Simulation summary

KO8S2V [R-3, no. 148]
functional: r2SCAN+U and HSE06
highest polar longitudinal frequency: 1289 cm-1

NaLiB2N2H10 [P-1]
functional: DFT (r2SCAN)
highest polar longitudinal frequency: 3532 cm-1

nordenskiöldine (B2CaO6Sn)
functional: DFT (r2SCAN)
highest polar longitudinal frequency: 1397 cm-1

ordered Sr0.8Ca0.2Te [I4/mmm, no. 139]
functional: r2SCAN and r2SCAN+rVV10
highest polar longitudinal frequency: 194 cm-1

double perovskite CoMnO6Sm2
functional: r2SCAN+U and HSE06
highest polar longitudinal frequency: 678 cm-1

double perovskite Ca2MgO6W
functional: DFT (r2SCAN)
highest polar longitudinal frequency: 773 cm-1

CuC4N2H4Cl2 [C2/m, no. 12]
functional: r2SCAN+rVV10 and HSE06
highest polar longitudinal frequency: 3226 cm-1

ZnIn2SnO6 [R3]
functional: DFT (r2SCAN)
highest polar longitudinal frequency: 651 cm-1

Co2MgO8V2 [C2/m, no. 12]
functional: r2SCAN+U and HSE06
highest polar longitudinal frequency: 922 cm-1

CsLaS2 [R-3m, no. 166]
functional: r2SCAN and r2SCAN+rVV10
highest polar longitudinal frequency: 279 cm-1

La2O2Se [P-3m1]
functional: DFT (r2SCAN)
highest polar longitudinal frequency: 524 cm-1

AsBiN [Cm, no. 8]
functional: r2SCAN and r2SCAN+rVV10
highest polar longitudinal frequency: 2385 cm-1

Ca(NH3)(H5BN)2 [P21/c]
functional: r2SCAN and r2SCAN+rVV10
highest polar longitudinal frequency: 3544 cm-1

BaS3Te [Pna21, no. 33]
functional: r2SCAN and r2SCAN+rVV10
highest polar longitudinal frequency: 371 cm-1

O3ScY [Ibca, no. 73]
functional: DFT (r2SCAN)
highest polar longitudinal frequency: 679 cm-1

perovskite GaO3Y
functional: DFT (r2SCAN)
highest polar longitudinal frequency: 666 cm-1

inverse spinel Zn2SnO4 [Imma]
functional: DFT (r2SCAN)
highest polar longitudinal frequency: 667 cm-1

F6MgMnV [P42nm, no. 102]
functional: r2SCAN+U and HSE06
highest polar longitudinal frequency: 565 cm-1

Sr4Ti5Si4O22 [C2/m]
functional: DFT (r2SCAN)
highest polar longitudinal frequency: 1147 cm-1

AuLaSe3Sr [Cmcm, no. 63]
functional: r2SCAN and r2SCAN+rVV10
highest polar longitudinal frequency: 197 cm-1

B6CaO18Sr6Zr [R-3, no. 148]
functional: DFT (r2SCAN)
highest polar longitudinal frequency: 1380 cm-1